compound & space group & theory & result \\
\hline
Ti3Co2Ga & P4/mmm & r²SCAN+SOC & orbital contribution to the Co magnetic moment with spins oriented along the c axis 0.041 μ_B; orbital moment per Co atom (M ∥ a) 0.042 μ_B \\
Na2Cu2TeO6 & C2/m & r²SCAN+SOC & m$_{orb}$(Cu) for M ∥ [−0.14 1 −0.12] 0.026 μ_B; m$_{orb}$(Cu) for M ∥ [1 0.07 0.82] 0.026 μ_B \\
Ti$_{3}$Fe$_{8}$Pt & P3m1 & r²SCAN+SOC & orbital contribution to the Pt magnetic moment with spins oriented along the c axis 0.110 μ_B; orbital moment per Pt atom (M ∥ a) 0.123 μ_B \\
Fe$_{4}$CoB$_{2}$P & I4/mcm & r²SCAN+SOC & orbital contribution to the Co magnetic moment with spins oriented along the c axis 0.058 μ_B; orbital moment per Co atom (M ∥ a) 0.067 μ_B \\
FeWO$_{4}$Cl & P4/nmm & r²SCAN+SOC & orbital contribution to the Fe magnetic moment with spins oriented along the c axis 0.004 μ_B; orbital contribution to the Cl magnetic moment with spins oriented along the c axis 0.001 μ_B \\
TiTaCo$_{2}$ & P4/mmm & r²SCAN+SOC & orbital contribution to the Co magnetic moment with spins oriented along the c axis 0.067 μ_B; orbital moment per Co atom (M ∥ a) 0.068 μ_B \\
NiRh$_{2}$B & Pnma & r²SCAN+SOC & orbital contribution to the Ni magnetic moment with spins oriented along the c axis 0.067 μ_B; orbital moment per Ni atom (M ∥ a) 0.066 μ_B \\
Fe$_{2}$Co$_{2}$Ni$_{3}$ & C2/m & r²SCAN+SOC & orbital moment μ$_{L}$ of Co for b-axis magnetisation 0.064 μ_B \\
AcFe2RhO6(O2) & P2/m & r²SCAN+SOC & Fe orbital moment for magnetization along [3 0 −2] 0.024 μ_B; Rh orbital moment for magnetization along [3 0 −2] -0.017 μ_B; orbital moment μ$_{L}$ of Fe for b-axis magnetisation 0.021 μ_B; orbital moment μ$_{L}$ of Rh for b-axis magnetisation 0.049 μ_B \\
SrCaMnNbO6 & I-4m2 & r²SCAN+SOC & orbital contribution to the Mn magnetic moment with spins oriented along the c axis -0.026 μ_B \\
FeCo$_{2}$AlC & P4/mmm & r²SCAN+SOC & Co orbital moment for magnetization along [1 −1 0] 0.019 μ_B; orbital contribution to the Fe magnetic moment with spins oriented along the c axis 0.046 μ_B \\
B2 TiCo & - & r²SCAN+SOC & orbital moment per Ti atom (M ∥ a) -0.010 μ_B; orbital moment per Co atom (M ∥ a) 0.039 μ_B \\
Mn$_{4}$TiS$_{8}$ & R-3m & r²SCAN+SOC & orbital contribution to the Ti magnetic moment with spins oriented along the c axis -0.008 μ_B; orbital moment per Ti atom (M ∥ a) -0.011 μ_B \\
Hf2Fe2Ir2ZnAl & P-4m2 & r²SCAN+SOC & orbital contribution to the Fe magnetic moment with spins oriented along the c axis 0.060 μ_B; orbital moment per Fe atom (M ∥ a) 0.055 μ_B; orbital moment per Ir atom (M ∥ a) 0.008 μ_B \\
ScIn$_{2}$VO$_{6}$ & R3 & r²SCAN+SOC & m$_{orb}$(V) for M ∥ [−0.08 −0.03 1] -0.027 μ_B \\
Ti$_{3}$Co$_{2}$Rh & P4/mmm & r²SCAN+SOC & orbital contribution to the Co magnetic moment with spins oriented along the c axis 0.041 μ_B; orbital contribution to the Rh magnetic moment with spins oriented along the c axis -0.001 μ_B; orbital moment per Co atom (M ∥ a) 0.040 μ_B \\
Ti3MoCo2 & P4/mmm & r²SCAN+SOC & orbital contribution to the Co magnetic moment with spins oriented along the c axis 0.042 μ_B; orbital moment per Co atom (M ∥ a) 0.040 μ_B \\
MnRuPdAl & F-43m & r²SCAN+SOC & Ru orbital moment for magnetization along [1 −1 1] 0.028 μ_B; Pd orbital moment for magnetization along [1 −1 1] 0.005 μ_B; Ru orbital moment for magnetization along [110] 0.011 μ_B; Pd orbital moment for magnetization along [110] 0.006 μ_B \\
SrCoNiSi$_{2}$ & I-4m2 & r²SCAN+SOC & orbital contribution to the Ni magnetic moment with spins oriented along the c axis 0.013 μ_B; orbital moment per Ni atom (M ∥ a) 0.003 μ_B \\
Hf$_{2}$CoZn & P4/mmm & r²SCAN+SOC & orbital contribution to the Co magnetic moment with spins oriented along the c axis 0.074 μ_B; orbital moment per Co atom (M ∥ a) 0.072 μ_B \\
TiTaMoCo & P4mm & r²SCAN+SOC & orbital moment per Mo atom (M ∥ a) -0.002 μ_B; orbital moment per Co atom (M ∥ a) 0.060 μ_B \\
Ta2FeCoIr2Zn2 & P-4m2 & r²SCAN+SOC & Co orbital moment for magnetization along [110] 0.046 μ_B \\
V$_{3}$Rh$_{2}$Pt & Imma & r²SCAN+SOC & orbital contribution to the Pt magnetic moment with spins oriented along the c axis -0.007 μ_B; orbital moment μ$_{L}$ of Pt for b-axis magnetisation 0.009 μ_B \\
inverse Heusler Fe$_{2}$CoGe & - & r²SCAN+SOC & orbital moment per Co atom (M ∥ a) 0.046 μ_B \\